Computed values

crystal; symmetry; system; method; remark; result
Ti3FeNi2; P4/mmm; -; r2SCAN; -; magnetic moment per atom 0.12 μB/atom
Na2TbMoO8P; Ibca; -; HSE06; 4f levels left out; calculated direct gap Eg^dir 5.76 eV
Ti2NCl2 MXene (0001); -; -; r2SCAN; -; electron work function 4.38 eV
Al4Nb2La; I4/mmm; -; r2SCAN; metallic, and in good metals electrons carry most of the heat; "electronic heat conductivity λe at 300 K by the Wiedemann–Franz–Lorenz law 10 W/mK; bulk-to-shear modulus ratio 1.85; longitudinal sound velocity 5.84 km/s; shear sound velocity 3.27 km/s; mean acoustic wave velocity 3.64 km/s; T_Debye 404 K; κ_min 0.95 W/mK"
NbVF6; I4/mmm; -; PBEsol; -; "average DOS within approximately ±0.4 eV of the Fermi level 0.521 states/eV per atom; largest atomic spin magnetic moment 1.983 μB"
Cs2MgZnP2; Ibam; -; r²SCAN+rVV10; -; atomic volume 27.1 Å3/atom
Ca2MnVO6; P21/m; -; r²SCAN+U; -; energy separation to the next valence band of the same spin 0.00 eV
Ba5Bi3; P63/mcm; Te substituting for Bi, 1 in 12; HSE06; -; average DOS within approximately ±0.4 eV of the Fermi level 0.343 states/eV per atom
La2RhGe; P21/m; -; r2SCAN; -; "reflectivity (450 nm) 45 %; reflectivity (550 nm) 44 %; reflectivity (633 nm) 49 %; reflectivity (650 nm) 49 %"
lanthanum orthoantimonate; P21/c; conduction-band electrons; r²SCAN with spin–orbit coupling; -; "Seebeck coefficient α for a doping density of 1e+18/cm³ at 600 K -507 uV/K; Seebeck coefficient α for a doping density of 1e+19/cm³ at 600 K -312 uV/K; Seebeck coefficient α for a doping density of 1e+20/cm³ at 600 K -135 uV/K"
Ni3Co4Pt; Pmm2; (010) in-plane biaxial strain of -1%; PET-OMat-S (machine-learned potential); -; atomic volume 11.4 Å3/atom
Pt (001) deposited on Al2O3 (0001) (corundum type); -; -; r²SCAN+rVV10; -; interfacial distance 2.00 Å
tetragonal pentavanadium trisilicide; -; -; r2SCAN; -; bulk modulus K 203 GPa
Te2S; P3m1; -; r²SCAN+rVV10; -; atomic volume 28.6 Å3/atom
Sn2AlSr2; Ibam; -; r2SCAN; -; "free-carrier plasma energy without interband screening 2.52 eV; minimum unscreened ħω_p over polarizations 1.39 eV; lowest plasmon frequency 11.63 eV; percentage of solar radiation absorbed by an opaque slab 58 %; visible light transmittance of a 10 nm film 34 %; hyperbolic bandwidth 0.00 eV"
sodium plumbite; Pbcn; -; r2SCAN; -; "high-frequency edge of the phonon DOS 536 cm^-1; first moment of the normalized phonon density of states 236 cm^-1; first-moment Debye temperature 453 K; maximum phonon gap 24 cm^-1; vibrational zero-point energy 43.9 meV per atom; gravimetric heat capacity at constant volume (298 K) 0.383 kJ/(kg K)"